First-principles data

| formula | symmetry | functional | unit cell volume [Å³] | number of formula units Z |
|---|---|---|---|---|
| Zr3CO4 | Cmcm | r2SCAN+rVV10 | 459.8 | 4 |